When Co3Ga2Ge [Cmmm] is calculated with r2SCAN, the imaginary part of the interband dielectric function at 0.5 eV is 18, the imaginary part of the interband dielectric function at 1 eV is 6.0 and the imaginary part of the interband dielectric function at 2 eV is 15.
When Mg7Sn [I4/mmm] is calculated with r2SCAN, the imaginary part of the interband dielectric function at 3 eV is 5.9 and the imaginary part of the interband dielectric function at 5 eV is 1.1.
We ran r2SCAN on PSc5Se5 [C2/m] and found that its imaginary part of the interband dielectric function at 0.5 eV is 2.2, its imaginary part of the interband dielectric function at 0.75 eV is 7.8, its imaginary part of the interband dielectric function at 1 eV is 8.7, its imaginary part of the interband dielectric function at 1.25 eV is 3.8, its imaginary part of the interband dielectric function at 1.5 eV is 2.3 and its imaginary part of the interband dielectric function at 2 eV is 2.3.
When Hf2ZrTiN [P4/mmm] is calculated with r2SCAN, the imaginary part of the interband dielectric function at 3 eV is 15 and the imaginary part of the interband dielectric function at 5 eV is 8.4.
We ran r2SCAN on CoNbTi [Cmcm] and found that its imaginary part of the interband dielectric function at 0.5 eV is 52, its imaginary part of the interband dielectric function at 0.75 eV is 37, its imaginary part of the interband dielectric function at 1 eV is 36, its imaginary part of the interband dielectric function at 1.25 eV is 34, its imaginary part of the interband dielectric function at 1.5 eV is 38 and its imaginary part of the interband dielectric function at 2 eV is 33.
We ran r2SCAN on Ni2P2Tb [I4/mmm] and found that its imaginary part of the interband dielectric function at 0.5 eV is 17, its imaginary part of the interband dielectric function at 0.75 eV is 25, its imaginary part of the interband dielectric function at 1 eV is 32, its imaginary part of the interband dielectric function at 1.25 eV is 29, its imaginary part of the interband dielectric function at 1.5 eV is 19 and its imaginary part of the interband dielectric function at 2 eV is 13.
When Y8GeSe3S4 [R-3m] is calculated with r2SCAN, the imaginary part of the interband dielectric function at 0.5 eV is 50, the imaginary part of the interband dielectric function at 0.75 eV is 39, the imaginary part of the interband dielectric function at 1 eV is 15, the imaginary part of the interband dielectric function at 1.25 eV is 7.3, the imaginary part of the interband dielectric function at 1.5 eV is 5.0 and the imaginary part of the interband dielectric function at 2 eV is 3.6.
When Hf3InMn2 [P4/mmm] is calculated with r2SCAN, the imaginary part of the interband dielectric function at 3 eV is 27 and the imaginary part of the interband dielectric function at 5 eV is 11.
When CoNi2Rh [I-4m2] is calculated with r2SCAN, the imaginary part of the interband dielectric function at 3 eV is 15 and the imaginary part of the interband dielectric function at 5 eV is 5.3.
We ran r2SCAN on InN2SnY4 [P-6m2] and found that its imaginary part of the interband dielectric function at 0.5 eV is 27, its imaginary part of the interband dielectric function at 0.75 eV is 23, its imaginary part of the interband dielectric function at 1 eV is 33, its imaginary part of the interband dielectric function at 1.25 eV is 26, its imaginary part of the interband dielectric function at 1.5 eV is 16 and its imaginary part of the interband dielectric function at 2 eV is 11.
We ran r2SCAN on RhSbSc [F-43m] and found that its imaginary part of the interband dielectric function at 3 eV is 13 and its imaginary part of the interband dielectric function at 5 eV is 12.
When HfIn3Pt12 [P4/mmm] is calculated with r2SCAN, the imaginary part of the interband dielectric function at 3 eV is 17 and the imaginary part of the interband dielectric function at 5 eV is 7.9.
We ran r2SCAN+rVV10 on AgBi [P21/m] and found that its imaginary part of the interband dielectric function at 0.5 eV is 44, its imaginary part of the interband dielectric function at 0.75 eV is 38, its imaginary part of the interband dielectric function at 1 eV is 32, its imaginary part of the interband dielectric function at 1.25 eV is 26, its imaginary part of the interband dielectric function at 1.5 eV is 23 and its imaginary part of the interband dielectric function at 2 eV is 19.
When Ca2Rh2Zn [Immm] is calculated with r2SCAN, the imaginary part of the interband dielectric function at 3 eV is 11 and the imaginary part of the interband dielectric function at 5 eV is 3.7.
We ran r2SCAN on Ge3Ni12V [P4/mmm] and found that its imaginary part of the interband dielectric function at 0.5 eV is 43, its imaginary part of the interband dielectric function at 0.75 eV is 58, its imaginary part of the interband dielectric function at 1 eV is 63, its imaginary part of the interband dielectric function at 1.25 eV is 67, its imaginary part of the interband dielectric function at 1.5 eV is 57 and its imaginary part of the interband dielectric function at 2 eV is 30.
We ran r2SCAN on C3LaMo2Y [Cm] and found that its imaginary part of the interband dielectric function at 3 eV is 13 and its imaginary part of the interband dielectric function at 5 eV is 10.
We ran r2SCAN on NiPdV6 [Pm-3] and found that its imaginary part of the interband dielectric function at 3 eV is 18 and its imaginary part of the interband dielectric function at 5 eV is 9.4.
We ran r2SCAN on As2Rh3 [P21/m] and found that its imaginary part of the interband dielectric function at 0.5 eV is 32, its imaginary part of the interband dielectric function at 0.75 eV is 27, its imaginary part of the interband dielectric function at 1 eV is 29, its imaginary part of the interband dielectric function at 1.25 eV is 26, its imaginary part of the interband dielectric function at 1.5 eV is 24 and its imaginary part of the interband dielectric function at 2 eV is 23.
When MoNbS3 [P21/m] is calculated with r2SCAN, the imaginary part of the interband dielectric function at 0.5 eV is 17, the imaginary part of the interband dielectric function at 0.75 eV is 18, the imaginary part of the interband dielectric function at 1 eV is 12, the imaginary part of the interband dielectric function at 1.25 eV is 8.2, the imaginary part of the interband dielectric function at 1.5 eV is 11 and the imaginary part of the interband dielectric function at 2 eV is 11.
We ran r2SCAN on YAl [Cmcm] and found that its imaginary part of the interband dielectric function at 3 eV is 11 and its imaginary part of the interband dielectric function at 5 eV is 7.9.
We ran r2SCAN on Cu2RhSe4 [P2/m] and found that its imaginary part of the interband dielectric function at 0.5 eV is 20, its imaginary part of the interband dielectric function at 0.75 eV is 16, its imaginary part of the interband dielectric function at 1 eV is 16, its imaginary part of the interband dielectric function at 1.25 eV is 11, its imaginary part of the interband dielectric function at 1.5 eV is 11 and its imaginary part of the interband dielectric function at 2 eV is 12.
When Al2Ba3Si2 [Immm] is calculated with r2SCAN, the imaginary part of the interband dielectric function at 3 eV is 14 and the imaginary part of the interband dielectric function at 5 eV is 6.0.
We ran r2SCAN+rVV10 on Ni2PdSe6 [C2/m] and found that its imaginary part of the interband dielectric function at 3 eV is 8.6 and its imaginary part of the interband dielectric function at 5 eV is 3.7.
We ran r2SCAN on BaLaMg2 [Pmm2] and found that its imaginary part of the interband dielectric function at 0.5 eV is 68, its imaginary part of the interband dielectric function at 0.75 eV is 45, its imaginary part of the interband dielectric function at 1 eV is 29, its imaginary part of the interband dielectric function at 1.25 eV is 25, its imaginary part of the interband dielectric function at 1.5 eV is 19 and its imaginary part of the interband dielectric function at 2 eV is 14.